First-principles data

- Mg3Al2Se6 [R-3m]: r2SCAN+rVV10 sliding barrier ΔE_slide 1.29 meV/Å^2, sliding energy barrier (higher value if there are two interlayer gaps) 1.29 meV/Å^2